magnesium manganese phosphide (MgMn4P2) (Cmmm, orthorhombic) by r2SCAN -> zz component of the Mg electric-field-gradient tensor in its principal axis system -1.59 ×10²¹ V/m², Mg-site field-gradient asymmetry parameter 0.03, Mg quadrupolar coupling magnitude 7.66 MHz, highest nuclear quadrupole resonance frequency of magnesium 2.30 MHz, zz component of the P electric-field-gradient tensor in its principal axis system 5.31 ×10²¹ V/m², P-site field-gradient asymmetry parameter 0.01
BaLaAu intermetallic (Cmcm, orthorhombic) by r2SCAN -> zz component of the Ba electric-field-gradient tensor in its principal axis system -2.42 ×10²¹ V/m², Ba-site field-gradient asymmetry parameter 0.55, Ba quadrupolar coupling magnitude 13.8 MHz, highest nuclear quadrupole resonance frequency of barium 7.23 MHz, zz component of the La electric-field-gradient tensor in its principal axis system 11.8 ×10²¹ V/m², La-site field-gradient asymmetry parameter 0.33
barium magnesium bismuth hydride (BaMgBiH) (P3m1, trigonal) by r²SCAN+rVV10 -> zz component of the Ba electric-field-gradient tensor in its principal axis system 4.85 ×10²¹ V/m², Ba-site field-gradient asymmetry parameter 0.00, Ba quadrupolar coupling magnitude 27.7 MHz, highest nuclear quadrupole resonance frequency of barium 13.8 MHz, zz component of the Mg electric-field-gradient tensor in its principal axis system -0.18 ×10²¹ V/m², Mg-site field-gradient asymmetry parameter 0.00
C9H9NO2S (P-1, triclinic) by r²SCAN+rVV10 -> zz component of the N electric-field-gradient tensor in its principal axis system -7.78 ×10²¹ V/m², N-site field-gradient asymmetry parameter 0.08, N quadrupolar coupling magnitude 3.85 MHz, highest nuclear quadrupole resonance frequency of nitrogen 2.96 MHz, zz component of the S electric-field-gradient tensor in its principal axis system -1.76 ×10²¹ V/m², S-site field-gradient asymmetry parameter 0.39
Pt2MoGeSi2 (Pmc21, orthorhombic) by r2SCAN -> zz component of the Mo electric-field-gradient tensor in its principal axis system -3.24 ×10²¹ V/m², Mo-site field-gradient asymmetry parameter 0.48, Mo quadrupolar coupling magnitude 1.73 MHz, highest nuclear quadrupole resonance frequency of molybdenum 0.497 MHz, zz component of the Ge electric-field-gradient tensor in its principal axis system -7.70 ×10²¹ V/m², Ge-site field-gradient asymmetry parameter 0.52
lanthanum tin silicide (La2SnSi) (Amm2, orthorhombic) by r2SCAN -> zz component of the Sn electric-field-gradient tensor in its principal axis system -16.1 ×10²¹ V/m², Sn-site field-gradient asymmetry parameter 0.46, zz component of the Si electric-field-gradient tensor in its principal axis system -3.55 ×10²¹ V/m², Si-site field-gradient asymmetry parameter 0.65
SnCs2IBr3 (I4mm, tetragonal) by r²SCAN+rVV10 -> zz component of the Sn electric-field-gradient tensor in its principal axis system -0.82 ×10²¹ V/m², Sn-site field-gradient asymmetry parameter 0.00, zz component of the I electric-field-gradient tensor in its principal axis system 13.6 ×10²¹ V/m², I-site field-gradient asymmetry parameter 0.00, I quadrupolar coupling magnitude 226 MHz, highest nuclear quadrupole resonance frequency of iodine 67.7 MHz
calcium nickel iridium boride (Ca3Ni6IrB2) (R-3m, rhombohedral) by r2SCAN -> zz component of the Ni electric-field-gradient tensor in its principal axis system -2.04 ×10²¹ V/m², Ni-site field-gradient asymmetry parameter 0.39, Ni quadrupolar coupling magnitude 7.99 MHz, highest nuclear quadrupole resonance frequency of nickel 4.09 MHz, B-site field-gradient asymmetry parameter 0.00